First-principles data

Crystal & Space group & Theory & Computed band gap [eV] \\
\hline
CsIrTeO6 & No. 74 & HSE06 & 1.28 \\